According to PET-MAD-S 1.6 (machine-learned potential), WLi3F6 (Fm-3m, cubic) has a volume of 12.1 Å³/atom.